First-principles data

trigonal ZnCuNaTe2 (P3m1, trigonal) was studied in PBE, where its unit cell volume (5 atoms) equals 133.1 Å³.